Task: estimate the r2SCAN meta-GGA result for Nd2Fe12P7 [P-6].
Answer: electrons per atom (filled shells, Nd 5d) 2.7, band centre from the Fermi level (filled shells, Nd 5d) -3.40 eV, electrons per atom (filled shells, Fe 3d) 6.8, band centre from the Fermi level (filled shells, Fe 3d) -2.81 eV, electrons per atom (filled shells, P 3p) 3.9 and band centre from the Fermi level (filled shells, P 3p) -5.14 eV

Task: estimate the r2SCAN meta-GGA result for CsSi2BO6 [#142].
Answer: electrons per atom (filled shells, O 2p) 5.1 and band centre from the valence band top (filled shells, O 2p) -2.95 eV

Q: What does r2SCAN meta-GGA give for LaPdCd2 [#63]?
A: The electrons per atom (filled shells, La 5d) is 2.5, the band centre from the Fermi level (filled shells, La 5d) is -2.18 eV, the electrons per atom (filled shells, La 4f) is 0.2, the band centre from the Fermi level (filled shells, La 4f) is -1.70 eV, the electrons per atom (filled shells, Pd 4d) is 9.4 and the band centre from the Fermi level (filled shells, Pd 4d) is -3.23 eV.

Task: estimate the r2SCAN+rVV10 result for Tl2Ag2UTe4 [#12].
Answer: electrons per atom (filled shells, Tl 6s) 1.9, band centre from the valence band top (filled shells, Tl 6s) -5.05 eV, electrons per atom (filled shells, Tl 6p) 1.1, electrons per atom (filled shells, Ag 4d) 9.9, band centre from the valence band top (filled shells, Ag 4d) -4.30 eV and electrons per atom (filled shells, U 6d) 2.5

Q: What does r2SCAN+rVV10 give for Tl4AgPu3S8 [#166]?
A: The electrons per atom (filled shells, Tl 6s) is 1.9, the band centre from the Fermi level (filled shells, Tl 6s) is -4.64 eV, the electrons per atom (filled shells, Tl 6p) is 0.9, the electrons per atom (filled shells, Ag 4d) is 9.8, the band centre from the Fermi level (filled shells, Ag 4d) is -3.26 eV and the electrons per atom (filled shells, Pu 6d) is 2.2.

Q: What does r2SCAN+rVV10 give for La6Ge3TeS2 [C2/m]?
A: The electrons per atom (filled shells, La 5d) is 2.0, the electrons per atom (filled shells, La 4f) is 0.1, the band centre from the Fermi level (filled shells, La 4f) is -1.36 eV, the electrons per atom (filled shells, Ge 4s) is 1.4, the band centre from the Fermi level (filled shells, Ge 4s) is -7.10 eV and the electrons per atom (filled shells, Ge 4p) is 3.1.

Q: What does r2SCAN+rVV10 give for C12H11HgI2N9O [#2]?
A: The electrons per atom (filled shells, Hg 5d) is 9.9, the band centre from the valence band top (filled shells, Hg 5d) is -5.31 eV, the electrons per atom (filled shells, C 2p) is 2.6, the band centre from the valence band top (filled shells, C 2p) is -5.04 eV, the electrons per atom (filled shells, O 2p) is 5.0 and the band centre from the valence band top (filled shells, O 2p) is -3.14 eV.

Q: What does r2SCAN meta-GGA give for SrZrF6 [Cmme]?
A: The electrons per atom (filled shells, Zr 4d) is 1.5, the band centre from the valence band top (filled shells, Zr 4d) is -2.73 eV, the electrons per atom (filled shells, F 2p) is 5.6 and the band centre from the valence band top (filled shells, F 2p) is -1.50 eV.

Q: What does r2SCAN meta-GGA give for SRO (SrRuO3) [#186]?
A: The electrons per atom (filled shells, Ru 4d) is 6.0, the band centre from the valence band top (filled shells, Ru 4d) is -3.98 eV, the electrons per atom (filled shells, O 2p) is 5.0 and the band centre from the valence band top (filled shells, O 2p) is -4.26 eV.

Task: estimate the r2SCAN meta-GGA result for NaTl2GdF6 [#87].
Answer: electrons per atom (filled shells, Tl 6s) 1.9, band centre from the valence band top (filled shells, Tl 6s) -1.84 eV, electrons per atom (filled shells, Tl 6p) 0.4, band centre from the valence band top (filled shells, Tl 6p) -2.41 eV, electrons per atom (filled shells, Gd 5d) 1.0 and band centre from the valence band top (filled shells, Gd 5d) -2.90 eV

Q: What does r2SCAN meta-GGA give for CaLa2Ga [#63]?
A: The electrons per atom (filled shells, Ga 4p) is 2.3 and the band centre from the Fermi level (filled shells, Ga 4p) is -1.28 eV.

Task: estimate the r2SCAN+rVV10 result for Cs2K3NpS6 [#12].
Answer: electrons per atom (filled shells, Cs 5p) 6.0, band centre from the valence band top (filled shells, Cs 5p) -7.66 eV, electrons per atom (filled shells, K 3p) 6.0, band centre from the valence band top (filled shells, K 3p) -13.27 eV, electrons per atom (filled shells, Np 6d) 3.0 and electrons per atom (filled shells, Np 5f) 3.9